First-principles data

Crystal & Space group & Case & measured & Method & Remark & Result \\
\hline
SbSiSe3 & R-3 & electrons & - & r2SCAN with spin–orbit coupling & The undoped crystal's own electrons and holes change the coefficient by 10 μV/K or more up to 10¹⁸ per cm³ at 900 K, and the second set's often at heavier doping and lower temperature too. Those values hang on the gap, and on giving electrons and holes the same relaxation time. r2SCAN usually makes a gap too narrow. HSE06 gives these bands a gap of 0.89 eV & Seebeck coefficient at 300 K (doping 1e+18 per cm³) -295 μV/K; Seebeck coefficient at 300 K (doping 1e+19 per cm³) -126 μV/K; Seebeck coefficient at 300 K (doping 1e+20 per cm³) -76 μV/K; Seebeck coefficient at 300 K (doping 1e+21 per cm³) -56 μV/K \\
PmCl3 & P63/mmc & - & PmCl3 (hexagonal, P63/m): density 4.19 g/cm³ (298 K, X-ray density) & r2SCAN+rVV10 & 4f levels left out & energy above hull 195 meV/atom; density 3.22 g/cm³ \\
Tl$_3$Bi$_2$TiTe$_6$ & #12 & - & - & r2SCAN+rVV10 & - & magnetisation 0.029 T \\
monoclinic zirconium dioxide & - & substitutional Si impurity at the Zr site ($\mathrm{Si_{Zr}}$) & - & r2SCAN with HSE06 band edges & further charges may be stable & unpaired electrons (charge +4) 0.00; unpaired electrons (charge +3) 1; unpaired electrons (charge +2) 0.00; unpaired electrons (charge 0) 0.00; unpaired electrons (charge -1) 1; unpaired electrons (charge -2) 0.00 \\
Ba$_2$ZnBi$_2$ & #72 & electron carriers & - & r2SCAN with spin–orbit coupling & The undoped crystal's own electrons and holes change the coefficient by 10 μV/K or more up to 10²⁰ per cm³ at 300 K, up to 10²⁰ at 600 K and up to 10²¹ at 900 K, and the second set's often at heavier doping and lower temperature too. Those values, of which some even have their sign reversed, hang on the overlap, and on giving electrons and holes the same relaxation time. r2SCAN can close a real gap. HSE06 gives these bands no gap & Seebeck coefficient at 300 K (doping 1e+18 per cm³) 12 μV/K; Seebeck coefficient at 300 K (doping 1e+19 per cm³) 8 μV/K; Seebeck coefficient at 300 K (doping 1e+20 per cm³) -28 μV/K; Seebeck coefficient at 300 K (doping 1e+21 per cm³) -40 μV/K \\
Ba$_2$Cd$_2$P$_2$O & #139 & lattice parameters set to Ba$_2$Sr$_2$P$_2$O values & - & GAM & - & density of states within about 0.2 eV of the Fermi level 0.242 states/eV per atom \\
BeCdSi$_2$P$_4$ & #82 & - & - & r2SCAN & - & strongest infrared line 500 cm-1; strongest infrared line's intensity 1949 km/mol; total infrared intensity 3297 km/mol; highest polar longitudinal frequency 544 cm-1 \\
Zr$_3$Sc$_3$Ru$_2$Au$_4$ & #139 & - & - & AM05 & - & volume 18.2 Å³ per atom \\
AsSe5 & Cm & - & - & r2SCAN+rVV10 & - & density 5.30 g/cm³ \\
hexagonal cadmium selenide & - & substitutional Hf impurity at the Cd site ($\mathrm{Hf_{Cd}}$), growth conditions most conducive to defect formation & - & r2SCAN+rVV10 with HSE06 band edges & further charges may be stable & formation energy with Fermi level at valence band top (charge +2) -1.22 eV; formation energy with Fermi level at valence band top (charge +1) 0.29 eV; formation energy with Fermi level at valence band top (charge 0) 1.86 eV \\
ZrTiAl$_6$ & #123 & - & - & r2SCAN & - & density 3.839 g/cm³; mean distance to the nearest neighbour 2.808 Å; lattice constant a 4.022 Å; lattice constant c 8.046 Å; mean distance from the Zr site to its 12 nearest neighbours 2.877 Å \\
MoO$_3$/CdI$_2$ bilayer & - & - & - & r2SCAN+rVV10 & unreliable, as it has next to no gap & binding energy 7.51 meV/Å²; spacing 3.21 Å; interface dipole 0.391 eV \\
chalcopyrite silver thiogallate & #122 & electron carriers & - & r2SCAN with spin–orbit coupling & - & highest power factor over relaxation time (300 K) 1.7 ×10¹⁰ W/(m K² s); highest power factor over relaxation time (600 K) 4.6 ×10¹⁰ W/(m K² s); highest power factor over relaxation time (900 K) 8.3 ×10¹⁰ W/(m K² s) \\
Pd2Au3 & Cmcm & (001) surface & - & r2SCAN & - & surface energy 1.09 J/m² \\
YMg$_2$Zn$_9$ & #166 & - & - & r2SCAN & - & field gradient Vzz (Y) 1.88 ×10²¹ V/m²; field gradient's asymmetry (Y) 0.00; field gradient Vzz (Mg) -0.15 ×10²¹ V/m²; field gradient's asymmetry (Mg) 0.00; quadrupole coupling size (Mg) 0.733 MHz; highest NQR line (Mg) 0.220 MHz \\
PrP5 & P21/m & - & - & HSE06 & - & undoped conductivity over relaxation time (third, 300 K) 3.6e-05 ×10¹⁸ per Ω m s; undoped conductivity over relaxation time (third, 600 K) 0.018 ×10¹⁸ per Ω m s; undoped conductivity over relaxation time (third, 900 K) 0.19 ×10¹⁸ per Ω m s \\
Mo$_3$SSe$_4$Te & #8 & -3.6% (100) biaxial strain, out-of-plane dimension fixed & - & DSH & - & calculated smallest direct gap 1.699 eV \\
VClF & #12 & - & - & r2SCAN+U+rVV10 & - & energy above hull 69 meV/atom; density 3.45 g/cm³ \\
Ga$_3$PAsSb & #44 & - & - & MS-PBEl & - & volume 24.3 Å³ per atom \\
copper(I) tetracyanoborate (CuBC$_4$N$_4$) & #215 & (1 1 0) slab, N termination above C, from the bulk band edges & - & HSE06 & - & surface electron affinity 3.45 eV \\
C10H28Cl4N4O4 & P-1 & - & - & r2SCAN+rVV10 & - & electrons per atom (filled shells, C 2p) 2.9; band centre from the valence band top (filled shells, C 2p) -4.99 eV; electrons per atom (filled shells, H 1s) 0.6; band centre from the valence band top (filled shells, H 1s) -5.44 eV; electrons per atom (filled shells, O 2p) 4.3; band centre from the valence band top (filled shells, O 2p) -4.12 eV \\
RhIrO$_4$ & #65 & - & - & r2SCAN & - & largest spin moment within a sphere 0.19 μB \\
film of In(101) [I4/mmm] on NiTiO$_3$(0001) [R$\bar{3}$] & - & - & - & r2SCAN+rVV10 & - & shortest distance across 2.25 Å; interface dipole -0.203 eV \\
zinc zirconate (ZnZrO$_3$) & #167 & electron carriers & - & HSE06 with spin–orbit coupling & - & Seebeck coefficient at 300 K (doping 1e+18 per cm³) -400 μV/K; Seebeck coefficient at 300 K (doping 1e+19 per cm³) -210 μV/K; Seebeck coefficient at 300 K (doping 1e+20 per cm³) -68 μV/K \\
Zr2CuSi & Pmmn & - & - & r2SCAN & the magnetic order is undecided & net magnetic moment 0.00 μB per atom \\
Ta4GaC3 & P63/mmc & - & - & r2SCAN & - & strain at the best match to ZnO(0001) that keeps its symmetry 3.1 %; smallest cell that fits ZnO(0001) within 2% 109 Å²; strain at the best simple match to ZnO(0001) that keeps its symmetry 3.1 %; strain at the best simple match to ZnO(0001) 3.1 % \\
tantalum oxytrifluoride (TaOF$_3$) & #63 & T = 300 K & - & r2SCAN+rVV10 & - & median speed (heat carriers along the best direction) 3.2 km/s; median lifetime (heat carriers along the best direction) 2.9 ps \\
monoclinic Cu2SiS3 & Cc & Cr substituting for Cu (site 1 of 2), 8.33% Cr & - & PBEsol+DMFT & - & largest lasting moment of a d shell in the paramagnet 4.668 μB; largest instantaneous moment of a d shell 4.705 μB \\
Na$_3$Dy$_2$HoS$_6$ & #12 & - & - & r2SCAN & - & distance to the next valence band 0.00 eV \\
AgAsO$_3$ & #12 & - & - & HISS & - & mean electron effective mass 0.35 electron masses \\
GeTeSe & #1 & - & - & r2SCAN and r2SCAN+rVV10 & - & electronic permittivity 10.2; ionic permittivity 3.20; refractive index 3.20; birefringence 0.535; reflectance below the gap 0.274; electronic polarisability 16.7 Å³ per formula unit \\
Ca$_5$Ge$_3$O$_{11}$ & #2 & substitutional Li impurity at the Ca site ($\mathrm{Li_{Ca}}$), 2i position, fractional coordinates 0.07, 0.45, 0.75 & - & r2SCAN with HSE06 band edges & - & zero phonon line (electron capture at charge 0) 3.75 eV; relaxation energy (electron capture at charge 0) 1.30 eV; mean phonon energy (electron capture at charge 0) 53 meV; lower bound on the Huang Rhys factor (electron capture at charge 0) 24.4; classical barrier to nonradiative capture (electron capture at charge 0) 1.16 eV; emission peak if radiative (electron capture at charge 0) 2.45 eV \\